Simulation summary

According to r2SCAN+rVV10, Rb<sub>3</sub>Ac<sub>2</sub>PuSe<sub>6</sub> (C2/m) has a nearest neighbours (Pu–Se) of 2.98 Å, a nearest neighbours (Ac–Se) of 3.11 Å and a nearest neighbours (Rb–Se) of 3.44 Å. According to r2SCAN+rVV10, cesium europium tribromide(001) (Pnma) (outermost layer 2 Br, subsurface Br) has an outer atoms move out from slab middle (Br) of -0.10 Å. At the r2SCAN with HSE06 band edges level, the Pt self-interstitial in Li<sub>2</sub>Pt(IO<sub>3</sub>)<sub>6</sub> (P3) (remark: further charges may be stable) shows a transition level above valence band (+4/+2) of 0.89 eV, a transition level below conduction band (+4/+2) of 2.65 eV, a transition level above valence band (+2/+1) of 2.02 eV, a transition level below conduction band (+2/+1) of 1.52 eV, a transition level above valence band (+1/0) of 2.57 eV and a transition level below conduction band (+1/0) of 0.96 eV. According to r2SCAN-L, tungsten diphosphide (Cmc2<sub>1</sub>) (shear strain of +2.25% between the [010] and [100] directions) has a density of states within about 0.2 eV of the Fermi level of 0.179 states/eV per atom. At the r2SCAN level, lead thiohypodiphosphate (P2<sub>1</sub>/c) shows a bulk modulus of 34 GPa. According to r2SCAN, Ba<sub>2</sub>CuIrGe<sub>6</sub> (Amm2) has a lowest optical phonon at the zone centre (negative if imaginary) of 74.67 cm⁻¹. At the r2SCAN level, La<sub>2</sub>GaAlO<sub>6</sub> (C2/m) shows an energy above hull of 4 meV/atom, a cohesive energy of 6.42 eV/atom and a density of 6.89 g/cm³. According to r2SCAN, Li<sub>2</sub>CuW<sub>2</sub>O<sub>8</sub>(2-10) (P-1) (outermost layer O (out of CuO<sub>4</sub>), subsurface Li (out of LiO<sub>2</sub>), 2 O (out of LiO<sub>2</sub>), W, CuO<sub>3</sub> (out of CuO<sub>4</sub>) and W) has an outer atoms move out from slab middle (O) of -0.33 Å.